First-principles data

crystal & space group & system & method & remark & ΔE_f [eV atom⁻¹] & measured \\
\hline
Ge2Si5 & C2/m, No. 12 & - & HSE06 & - & 0.01 & - \\
Ga3Y2Si & Pmm2, No. 25 & - & r²SCAN & - & -0.76 & - \\
PdRuNiTa & Pmmm, No. 47 & - & r²SCAN & - & -0.32 & - \\
Zn6Mg5 & Cmmm, No. 65 & - & r²SCAN & - & -0.10 & - \\
CuPdFe & P21/m, No. 11 & - & r²SCAN & - & -0.04 & - \\
CoNi3Si4 & Pm & - & PBEsol & - & -0.61 & - \\
W1.25V3.75Si3 & I4/mcm, No. 140 & configurationally random alloy & r²SCAN & - & -0.54 & - \\
SnAgSeF & P4/nmm, No. 129 & - & HSE06 & doubtful: it includes the strain energy of another functional's geometry & -0.95 & - \\
ScMn5 & F-43m & - & LDA & not the ground state; doubtful & 0.04 & - \\
InNi14V & P4/mmm, No. 123 & - & r²SCAN & - & -0.03 & - \\
AuNbTa3 & P-1, No. 2 & - & r²SCAN & - & -0.02 & - \\
PbAl8 & I4/mmm, No. 139 & - & LDA & - & 0.11 & - \\
SrPbTi2O6 & Amm2 & - & r2SCAN+U & - & -3.00 & - \\
Ga3SrSi & I4mm, No. 107 & - & PBEsol & - & -0.38 & - \\
Sc4SiTe3 & I4/mmm, No. 139 & - & r²SCAN & - & -1.19 & - \\
Co4YLa3 & Imm2, No. 44 & - & PBEsol & - & -0.09 & - \\
W2Pt2S3Se5 & Pm & - & LDA & - & -0.48 & - \\
tetragonal Nb5Ge3 & - & - & r2SCAN-L & - & -0.48 & - \\
Au3CuY2Mg2 & I4mm, No. 107 & - & PBEsol & - & -0.57 & - \\
delta-hafnium(III) nitride & - & - & r²SCAN & - & -1.88 & formation enthalpy -373.6 kJ/mol (cubic, 298 K) \\
Pt3Co3Ru3VTa2 & P-1, No. 2 & - & PBEsol & - & -0.39 & - \\
Rh9Hf3Y3Si2 & P-62m, No. 189 & - & r²SCAN & - & -1.03 & - \\
CuIn5S8 & F-43m & - & r²SCAN & - & -0.74 & - \\
AuAgPdY & F-43m, No. 216 & - & r²SCAN & - & -0.62 & - \\